Simulation summary

| Crystal | Space group | Method | Width of hyperbolic range [eV] | Mean interband ε2 from 800 to 2500 nm |
|---|---|---|---|---|
| rhombohedral Ir3 La2 Rh1 | R-3m, rhombohedral | r2SCAN | 0.00 | 63 |
| tetragonal Ba2 Ge1 Pd3 Sn4 | P-4m2, tetragonal | r2SCAN | 0.00 | 40 |
| orthorhombic Al1 Ir6 Sc5 | Immm, orthorhombic | r2SCAN | 0.00 | 68 |
| hexagonal B1 Lu1 Ni4 | P6/mmm, hexagonal | r2SCAN | 0.00 | 47 |